{"formula": "tetragonal Mo2FeB2", "sg": "P4/mbm", "xc": "r²SCAN", "states at the Fermi level [per eV per atom]": 0.38}
{"formula": "Nb3WSe8", "sg": "Cm", "case": "sheet, 1 layer", "xc": "rVV10", "cleavage energy [J/m2]": 0.5}